Simulation summary

Y5GeS4 (space group I4/m) by DFT (r2SCAN) → energy above hull 1 meV/atom, cohesive energy 5.71 eV/atom, states at Fermi level 0.34 per eV per atom, unenhanced Sommerfeld coefficient 8.1 mJ/(mol K²), density 4.86 g/cm³
CaPd4Zn8 (space group I4/mmm) by DFT (r2SCAN) → energy above hull 43 meV/atom, cohesive energy 2.78 eV/atom, states at Fermi level 0.39 per eV per atom, unenhanced Sommerfeld coefficient 11.8 mJ/(mol K²), density 7.99 g/cm³
Y5Ru2In (space group I4/mcm) by DFT (r2SCAN) → energy above hull 2 meV/atom, cohesive energy 4.87 eV/atom, states at Fermi level 0.67 per eV per atom, unenhanced Sommerfeld coefficient 12.72 mJ/(mol K²), density 6.19 g/cm³
BiCuIrO5 (space group Cc) by DFT (r2SCAN) → energy above hull 98 meV/atom, cohesive energy 4.33 eV/atom, states at Fermi level 0.15 per eV per atom, unenhanced Sommerfeld coefficient 2.88 mJ/(mol K²), density 8.61 g/cm³, formation energy with spin-orbit coupling -0.845 eV/atom
Ti2Pd8Au (space group C2/m) by DFT (r2SCAN) → energy above hull 64 meV/atom, cohesive energy 4.61 eV/atom, states at Fermi level 0.58 per eV per atom, unenhanced Sommerfeld coefficient 15.1 mJ/(mol K²), density 11.32 g/cm³, formation energy with spin-orbit coupling -0.463 eV/atom
Mo2AlSi3 (space group P4mm) by DFT (r2SCAN) → energy above hull 38 meV/atom, cohesive energy 5.22 eV/atom, states at Fermi level 0.43 per eV per atom, unenhanced Sommerfeld coefficient 6.06 mJ/(mol K²), density 6.08 g/cm³
La4Bi2SbN2 (space group C2/m) by r²SCAN+rVV10 → energy above hull 69 meV/atom, cohesive energy 5.14 eV/atom, states at Fermi level 0.14 per eV per atom, unenhanced Sommerfeld coefficient 2.97 mJ/(mol K²), density 7.20 g/cm³, formation energy with spin-orbit coupling -1.329 eV/atom
La3Rh2PdIn3 (space group P-62m) by DFT (r2SCAN) → energy above hull 6 meV/atom, cohesive energy 4.61 eV/atom, states at Fermi level 0.56 per eV per atom, unenhanced Sommerfeld coefficient 11.79 mJ/(mol K²), density 8.43 g/cm³
CrRh3Zn2 (space group P4/mmm) by DFT (r2SCAN) → energy above hull 19 meV/atom, cohesive energy 4.15 eV/atom, states at Fermi level 0.43 per eV per atom, unenhanced Sommerfeld coefficient 6.06 mJ/(mol K²), density 10.16 g/cm³
RhIr2Pt6 (space group Fmmm) by DFT (r2SCAN) → energy above hull 54 meV/atom, cohesive energy 5.93 eV/atom, states at Fermi level 1.42 per eV per atom, unenhanced Sommerfeld coefficient 30.24 mJ/(mol K²), density 20.48 g/cm³, formation energy with spin-orbit coupling 0.043 eV/atom
Sc2CuAg (space group P4/mmm) by DFT (r2SCAN) → energy above hull 27 meV/atom, cohesive energy 3.95 eV/atom, states at Fermi level 0.66 per eV per atom, unenhanced Sommerfeld coefficient 6.24 mJ/(mol K²), density 5.86 g/cm³
La2Nb2O5S2 (space group I4/mmm) by DFT (r2SCAN) → energy above hull 93 meV/atom, cohesive energy 6.59 eV/atom, states at Fermi level 0.19 per eV per atom, unenhanced Sommerfeld coefficient 5.0 mJ/(mol K²), density 5.34 g/cm³
Mg3Zn6Ga5 (space group Pmmn) by DFT (r2SCAN) → energy above hull 41 meV/atom, cohesive energy 2.08 eV/atom, states at Fermi level 0.21 per eV per atom, unenhanced Sommerfeld coefficient 7.0 mJ/(mol K²), density 5.70 g/cm³
Ba5RhI5 (space group C2/m) by r²SCAN+rVV10 → energy above hull 19 meV/atom, cohesive energy 3.69 eV/atom, states at Fermi level 0.32 per eV per atom, unenhanced Sommerfeld coefficient 8.4 mJ/(mol K²), density 4.77 g/cm³, formation energy with spin-orbit coupling -1.480 eV/atom
K3CrPu3S8 (space group R-3m) by r²SCAN+rVV10 → energy above hull 38 meV/atom, cohesive energy 4.55 eV/atom, states at Fermi level 0.51 per eV per atom, unenhanced Sommerfeld coefficient 18.0 mJ/(mol K²), density 4.81 g/cm³, formation energy with spin-orbit coupling -1.732 eV/atom
YMo2Fe10 (space group Immm) by DFT (r2SCAN) → energy above hull 65 meV/atom, cohesive energy 4.71 eV/atom, states at Fermi level 0.58 per eV per atom, unenhanced Sommerfeld coefficient 17.7 mJ/(mol K²), density 7.85 g/cm³; vs expt.: YMo2Fe10 (ThMn12 type, I4/mmm): density = 7.9733 g/cm³ (theoretical density from lattice constants)
La2Mg6Ge3 (space group P-62m) by DFT (r2SCAN) → energy above hull 23 meV/atom, cohesive energy 3.20 eV/atom, states at Fermi level 0.14 per eV per atom, unenhanced Sommerfeld coefficient 3.5 mJ/(mol K²), density 4.13 g/cm³
FeNi14Rh (space group Amm2) by DFT (r2SCAN) → energy above hull 32 meV/atom, cohesive energy 4.71 eV/atom, states at Fermi level 1.02 per eV per atom, unenhanced Sommerfeld coefficient 38.4 mJ/(mol K²), density 9.34 g/cm³
Hf3Mn2Co7 (space group R-3m) by DFT (r2SCAN) → energy above hull 100 meV/atom, cohesive energy 5.10 eV/atom, states at Fermi level 0.80 per eV per atom, unenhanced Sommerfeld coefficient 22.6 mJ/(mol K²), density 10.81 g/cm³, formation energy with spin-orbit coupling -0.214 eV/atom
YCoP (space group P-6m2) by DFT (r2SCAN) → energy above hull 174 meV/atom, cohesive energy 5.15 eV/atom, states at Fermi level 0.65 per eV per atom, unenhanced Sommerfeld coefficient 4.56 mJ/(mol K²), density 5.83 g/cm³
Zr3NiIr2ZnAl2 (space group Amm2) by DFT (r2SCAN) → energy above hull 18 meV/atom, cohesive energy 5.78 eV/atom, states at Fermi level 0.52 per eV per atom, unenhanced Sommerfeld coefficient 11.07 mJ/(mol K²), density 9.24 g/cm³, formation energy with spin-orbit coupling -0.823 eV/atom
Ni5AuAl4 (space group P4/mmm) by DFT (r2SCAN) → energy above hull 27 meV/atom, cohesive energy 4.64 eV/atom, states at Fermi level 0.45 per eV per atom, unenhanced Sommerfeld coefficient 10.5 mJ/(mol K²), density 8.17 g/cm³, formation energy with spin-orbit coupling -0.537 eV/atom
Ag6ZnF12 (space group R-3) by DFT (r2SCAN) → energy above hull 18 meV/atom, cohesive energy 3.02 eV/atom, states at Fermi level 0.36 per eV per atom, unenhanced Sommerfeld coefficient 16.0 mJ/(mol K²), density 5.79 g/cm³
Ba2RhZn3 (space group Fmmm) by DFT (r2SCAN) → energy above hull 79 meV/atom, cohesive energy 2.58 eV/atom, states at Fermi level 0.73 per eV per atom, unenhanced Sommerfeld coefficient 10.32 mJ/(mol K²), density 5.92 g/cm³